DFT results

crystal & space group & system & functional & result \\
\hline
BaIr₂Co & R3m & - & MVS & N(E) within ~0.2 eV of E_F 0.546 states/eV per atom; average Fermi velocity 4.745 10⁵ m/s; spin polarization ratio near the Fermi energy -45.06 %; maximum spin magnetic moment on a single atom 1.939 μB \\
TiRu₅Al₄ & P4/mmm & under 10 GPa pressure & GGA-PBEsol & N(E) within ~0.2 eV of E_F 0.718 states/eV per atom \\
Ba₂Cu₄Zn₅ (1 0 0) surface & C2/m & 5.1 Å thick film & r²SCAN & N(E) within ~0.2 eV of E_F 0.574 states/eV per atom \\
VMo₂W₃ & P4/mmm & at the lattice parameters of VNb₂W₃ & rev-vdW-DF2 & N(E) within ~0.2 eV of E_F 0.509 states/eV per atom \\
RhPt₂Al₄ & R3̄m & - & GGA-PBEsol & N(E) within ~0.2 eV of E_F 0.148 states/eV per atom; G_VRH 90.91 GPa; aggregate Young's modulus Y (VRH) 232.5 GPa; elastic stiffness constant C11 301.9 GPa; elastic stiffness constant C12 118.2 GPa; elastic stiffness constant C13 110.4 GPa \\
Pt₃Ni₃Mg₂ & Pmmm & - & mBEEF & N(E) within ~0.2 eV of E_F 0.561 states/eV per atom; spin polarization ratio near the Fermi energy -50.44 %; maximum spin magnetic moment on a single atom 0.819 μB \\
Ta₈Au & I4/mmm & - & r²SCAN & N(E) within ~0.2 eV of E_F 0.716 states/eV per atom \\
CaYAu₂Ga₄ & Amm2 & - & LDA & N(E) within ~0.2 eV of E_F 0.253 states/eV per atom \\
PtPd₂In & P4/mmm & - & GGA-PBEsol & N(E) within ~0.2 eV of E_F 0.816 states/eV per atom; average Fermi velocity 3.626 10⁵ m/s; G_VRH 58.11 GPa; aggregate Young's modulus Y (VRH) 158.3 GPa; elastic stiffness constant C11 237.9 GPa; elastic stiffness constant C12 164.0 GPa \\
HfN & P63/mmc & on the lattice of NbN & GGA-PBEsol & N(E) within ~0.2 eV of E_F 0.285 states/eV per atom; average Fermi velocity 5.695 10⁵ m/s \\
Au2SnSTe2 & P3m1 & - & rev-vdW-DF2 & N(E) within ~0.2 eV of E_F 0.531 states/eV per atom \\
YbCd₂Sb₂ & P3̄m1 & - & LDA (VWN) & N(E) within ~0.2 eV of E_F 0.679 states/eV per atom \\
Ta4Pt & I4/m & (100) surface, 10.6 Å film & r²SCAN & N(E) within ~0.2 eV of E_F 0.737 states/eV per atom \\
Nb₂AlC & R3̄m & (0001) biaxial strain, ε = -1.5% & optB88-vdW & N(E) within ~0.2 eV of E_F 0.610 states/eV per atom; average Fermi velocity 3.850 10⁵ m/s \\
RuNiCuAl3 & Amm2 & - & r²SCAN & N(E) within ~0.2 eV of E_F 0.497 states/eV per atom; direction-averaged Drude plasma frequency 4.457 eV; direction-averaged ρλ 11.11 10⁻¹⁶ Ω m² \\
Y₂CrN & R3̄m & (0001) biaxial strain, ε = +1.5% & GGA-PBEsol & N(E) within ~0.2 eV of E_F 0.720 states/eV per atom; average Fermi velocity 2.725 10⁵ m/s; spin polarization ratio near the Fermi energy 18.33 %; maximum spin magnetic moment on a single atom 3.597 μB; elastic strain energy 4.373 meV atom⁻¹; average in-plane stress (tensile positive) 2.564 GPa \\
BaSrGa & F-43m & - & rev-vdW-DF2 & N(E) within ~0.2 eV of E_F 1.182 states/eV per atom; average Fermi velocity 2.643 10⁵ m/s \\
NbFe4Rh & F-43m & spins parallel & GGA-PBEsol & N(E) within ~0.2 eV of E_F 1.176 states/eV per atom; spin polarization ratio near the Fermi energy -3.43 %; maximum spin magnetic moment on a single atom 1.586 μB \\
Ta₂HfMoP₄ & Pmm2 & - & GGA-PBEsol & N(E) within ~0.2 eV of E_F 0.220 states/eV per atom; G_VRH 121.7 GPa; aggregate Young's modulus Y (VRH) 303.5 GPa; Poisson's ratio ν_H in the Hill approximation 0.248; longitudinal sound speed in the polycrystalline material 5.988 km s⁻¹; aggregate shear-wave velocity V_S 3.468 km s⁻¹ \\
Si₃C & P3̄m1 & uniaxially strained by +3% along [112̄0], zero transverse strain & r²SCAN & N(E) within ~0.2 eV of E_F 0.136 states/eV per atom; elastic strain energy 7.851 meV atom⁻¹; uniaxial stress (tension positive) 5.642 GPa \\
La₃Zn₂Ga & P4/mmm & (100) biaxial strain, ε = +0.75% & rMS-RPBEl & N(E) within ~0.2 eV of E_F 1.071 states/eV per atom \\
Sr₂PtZn₃ & R3̄m & - & r²SCAN & N(E) within ~0.2 eV of E_F 0.547 states/eV per atom; direction-averaged Drude plasma frequency 5.308 eV; intraband plasma frequency ω_p (E ∥ ab) 5.452 eV; Drude plasma frequency for light polarized along c 5.009 eV; direction-averaged ρλ 11.43 10⁻¹⁶ Ω m²; basal-plane resistivity scaling figure of merit (ρ_0λ) 10.62 10⁻¹⁶ Ω m² \\
TiV₅ (1 0 0) surface & Cmmm & 6.5 Å thick film & LDA & N(E) within ~0.2 eV of E_F 1.716 states/eV per atom \\
FeSn4 & P4/mcc & +1% biaxial strain in the (001) plane & N12 & N(E) within ~0.2 eV of E_F 0.462 states/eV per atom \\